Calculated properties

| Formula | Symmetry | System | Theory | Remark | Result |
|---|---|---|---|---|---|
| MnTa₂Se₄ | #12 | calculated at 300 K | r2SCAN | - | median phonon group velocity (heat-carrying modes, minimum-κ direction) 1.2 km/s; median phonon scattering time for heat-carrying modes in the direction of poorest heat conduction 12 ps |
| Li₃Al(BO₃)₂ | #2 | calculated at 600 K | r2SCAN | - | median phonon group velocity (heat-carrying modes, minimum-κ direction) 2.2 km/s; median phonon scattering time for heat-carrying modes in the direction of poorest heat conduction 2.8 ps |
| α-vanadium pentoxide | - | calculated at 600 K | r2SCAN+rVV10 | - | median phonon group velocity (heat-carrying modes, minimum-κ direction) 2.1 km/s; median phonon scattering time for heat-carrying modes in the direction of poorest heat conduction 1.1 ps |
| Cs₂CoFeS₄ | #70 | calculated at 300 K | r2SCAN+rVV10 | These force constants put the top of the spectrum at 387 cm⁻¹, where frozen waves give 444, so the fit is doubtful | median vg (heat carriers, highest-κ direction) 1.9 km/s; median phonon scattering time for heat-carrying modes in the direction of best heat conduction 2.1 ps |
| PdO₂ (palladium dioxide) | #186 | calculated at 300 K | r2SCAN+rVV10 | - | median vg (heat carriers, highest-κ direction) 3.6 km/s; median phonon scattering time for heat-carrying modes in the direction of best heat conduction 31 ps |
| GdOBr | P4/nmm | at 300 K | r2SCAN+rVV10 | - | median phonon group velocity (heat-carrying modes, minimum-κ direction) 0.80 km/s; median phonon scattering time for heat-carrying modes in the direction of poorest heat conduction 7.8 ps |
| BN (boron nitride) | #187 | calculated at 600 K | r2SCAN+rVV10 | - | median phonon group velocity (heat-carrying modes, minimum-κ direction) 2.4 km/s; median phonon scattering time for heat-carrying modes in the direction of poorest heat conduction 3.9 ps |
| Li₂CuO₂ (lithium cuprate) | #71 | calculated at 600 K | r2SCAN | - | median phonon group velocity (heat-carrying modes, minimum-κ direction) 2.6 km/s; median phonon scattering time for heat-carrying modes in the direction of poorest heat conduction 3.9 ps |
| ZnB₂O₄ (zinc metaborate) | #15 | calculated at 300 K | r2SCAN | - | median vg (heat carriers, highest-κ direction) 3.6 km/s; median phonon scattering time for heat-carrying modes in the direction of best heat conduction 2.7 ps |
| CrSnSe₃ | #11 | calculated at 600 K | r2SCAN+rVV10 | - | median vg (heat carriers, highest-κ direction) 1.8 km/s; median phonon scattering time for heat-carrying modes in the direction of best heat conduction 7.1 ps |
| Rb₂SnAs₂ | #72 | calculated at 300 K | r2SCAN+rVV10 | - | median phonon group velocity (heat-carrying modes, minimum-κ direction) 0.98 km/s; median phonon scattering time for heat-carrying modes in the direction of poorest heat conduction 5.7 ps |
| Ba2HfTe2S2 | I4/mmm | at 600 K | r2SCAN+rVV10 | - | median vg (heat carriers, highest-κ direction) 1.7 km/s; median phonon scattering time for heat-carrying modes in the direction of best heat conduction 4.7 ps |
| Sn3S4 | C2/m | at 300 K | r2SCAN+rVV10 | - | median vg (heat carriers, highest-κ direction) 1.8 km/s; median phonon scattering time for heat-carrying modes in the direction of best heat conduction 3.0 ps |
| NiVO₄ | #12 | calculated at 300 K | r2SCAN+U | - | median vg (heat carriers, highest-κ direction) 3.2 km/s; median phonon scattering time for heat-carrying modes in the direction of best heat conduction 9.7 ps |
| Ba₂Cu(BO₃)₂ | #12 | calculated at 300 K | r2SCAN | - | median vg (heat carriers, highest-κ direction) 2.5 km/s; median phonon scattering time for heat-carrying modes in the direction of best heat conduction 3.0 ps |
| LiSiON | Pca21 | at 600 K | r2SCAN | - | median vg (heat carriers, highest-κ direction) 4.0 km/s; median phonon scattering time for heat-carrying modes in the direction of best heat conduction 3.8 ps |
| W₂SeS₃ | #187 | calculated at 600 K | r2SCAN+rVV10 | - | median phonon group velocity (heat-carrying modes, minimum-κ direction) 1.3 km/s; median phonon scattering time for heat-carrying modes in the direction of poorest heat conduction 56 ps |
| HoSeF | #62 | calculated at 600 K | r2SCAN | - | median phonon group velocity (heat-carrying modes, minimum-κ direction) 1.4 km/s; median phonon scattering time for heat-carrying modes in the direction of poorest heat conduction 7.7 ps |
| Ca₂ZnSnO₅ | #36 | calculated at 600 K | r2SCAN | - | median vg (heat carriers, highest-κ direction) 2.5 km/s; median phonon scattering time for heat-carrying modes in the direction of best heat conduction 1.2 ps |
| CoV2S6 | C2/m | at 600 K | r2SCAN+rVV10 | - | median phonon group velocity (heat-carrying modes, minimum-κ direction) 1.4 km/s; median phonon scattering time for heat-carrying modes in the direction of poorest heat conduction 24 ps |
| Sr3Fe2O4Cl2 | I4/mmm | at 300 K | r2SCAN+U | - | median vg (heat carriers, highest-κ direction) 2.4 km/s; median phonon scattering time for heat-carrying modes in the direction of best heat conduction 3.0 ps |
| K₂PtSe₂ | #71 | calculated at 300 K | r2SCAN+rVV10 | - | median vg (heat carriers, highest-κ direction) 2.3 km/s; median phonon scattering time for heat-carrying modes in the direction of best heat conduction 8.3 ps |
| BaYCuCoO5 | P4mm | at 300 K | r2SCAN+U | - | median phonon group velocity (heat-carrying modes, minimum-κ direction) 2.0 km/s; median phonon scattering time for heat-carrying modes in the direction of poorest heat conduction 15 ps |
| CaAl₂Te₄ | #125 | calculated at 600 K | r2SCAN+rVV10 | - | median vg (heat carriers, highest-κ direction) 1.6 km/s; median phonon scattering time for heat-carrying modes in the direction of best heat conduction 3.6 ps |
| Ca2BiO2(AsO4) | Cmc21 | at 600 K | r2SCAN | - | median vg (heat carriers, highest-κ direction) 1.9 km/s; median phonon scattering time for heat-carrying modes in the direction of best heat conduction 2.7 ps |
| CsYZnSe3 | Cmcm | at 300 K | r2SCAN+rVV10 | - | median vg (heat carriers, highest-κ direction) 1.4 km/s; median phonon scattering time for heat-carrying modes in the direction of best heat conduction 8.5 ps |
| beta-PbO | Pbcm | at 300 K | r2SCAN+rVV10 | - | median vg (heat carriers, highest-κ direction) 1.6 km/s; median phonon scattering time for heat-carrying modes in the direction of best heat conduction 8.5 ps |
| TlBS₃ | #14 | calculated at 300 K | r2SCAN | - | median phonon group velocity (heat-carrying modes, minimum-κ direction) 0.88 km/s; median phonon scattering time for heat-carrying modes in the direction of poorest heat conduction 4.3 ps |
| SrP2O6 | P21/c | at 300 K | r2SCAN | - | median vg (heat carriers, highest-κ direction) 1.7 km/s; median phonon scattering time for heat-carrying modes in the direction of best heat conduction 1.7 ps |
| ABW-type CsAlSiO₄ | - | calculated at 300 K | r2SCAN | - | median phonon group velocity (heat-carrying modes, minimum-κ direction) 1.6 km/s |
| Mo₂Se₃S | #187 | calculated at 300 K | r2SCAN+rVV10 | - | median phonon group velocity (heat-carrying modes, minimum-κ direction) 1.5 km/s; median phonon scattering time for heat-carrying modes in the direction of poorest heat conduction 180 ps |
| Li₂C₂ (lithium carbide) | #71 | calculated at 300 K | r2SCAN | - | median velocity of the phonons responsible for heat conduction 5.0 km/s |